Simulation summary

r²SCAN run on orthorhombic magnesium beryllium oxide (MgBe₂O₃) in Pca2₁ finished: magnetic moment per formula unit = 0.00 μB
r²SCAN run on orthorhombic sodium iodate in Pnma finished: total spin moment = 0.00 μB per formula unit
r²SCAN+rVV10 run on vulcanite CuTe in Pmmn finished: net moment per formula unit = 0.00 μB
r²SCAN run on rhombohedral sodium bismuth telluride (NaBiTe₂) in R3̄m finished: total spin moment = 0.00 μB/formula unit
r²SCAN run on monoclinic H₄MnN₂ in C2/m finished: magnetic moment = 0.00 μB/formula unit
WC run on trigonal CoPtAl intermetallic in P3m1 finished: magnetic moment = 0.47 μB/formula unit
r²SCAN+U run on tetragonal O₂TeTi₂ in I4/mmm finished: magnetic moment = 0.00 μB per formula unit
WC run on cubic MnFe₇ intermetallic in Fm3̄m finished: net magnetisation per formula unit = 21.08 Bohr magnetons
GGA-PBE run on FeScSbO6 in P42nm finished: magnetic moment = 0.00 μB per formula unit
r²SCAN+rVV10 run on Cu2TaPtTe4 in Fmm2 finished: magnetic moment per formula unit = 0.00 μB
r²SCAN run on orthorhombic sodium lithium beryllium fluoride (NaLi₃Be₂F₈) in Ima2 finished: magnetic moment = 0.00 μB per formula unit
r²SCAN+rVV10 run on orthorhombic Bi₂BrIS₂ in Pmm2 finished: magnetic moment = 0.00 μB per formula unit
MN15-L run on tetragonal Mn₃Pt₁₂Cu intermetallic in P4/mmm (remark: another spin order may be lower) finished: magnetic moment = 13.69 μB/formula unit
GGA-PBE run on LiIr3 in P-6m2 finished: net moment = 0.00 μB/formula unit
r²SCAN run on monoclinic O₄SbTa in C2/c finished: total magnetic moment = 0.00 μB/formula unit
GGA-PBEsol run on hexagonal Ti₂In intermetallic in P6₃/mmc finished: magnetic moment = 0.00 μB per formula unit
r²SCAN run on SmTlPb2 in I4/mmm (remark: 4f moments left out) finished: net magnetic moment = 0.00 μB per formula unit
GGA-PBEsol run on NbV3O8 in Cmmm finished: net magnetisation per formula unit = 4.00 Bohr magnetons
r²SCAN run on orthorhombic NiGe in Pnma finished: total magnetic moment = 0.00 μB per formula unit
r²SCAN run on HfTi2Ni9 in P4/mmm finished: magnetic moment per formula unit = 0.00 μB
r²SCAN run on orthorhombic AsErTe in Pnma (remark: 4f moments left out) finished: total spin moment = 0.00 μB/formula unit
N12-SX run on VInAsF6 in P3 (remark: another spin order may be lower) finished: magnetic moment = 3.00 μB/formula unit
r²SCAN+rVV10 run on orthorhombic magnesium zinc sulfide (MgZn₄S₅) in Imm2 finished: total magnetic moment = 0.00 μB per formula unit
r²SCAN run on tetragonal lithium strontium phosphide (Li₄SrP₃) in P4/mmm finished: magnetic moment per formula unit = 0.00 μB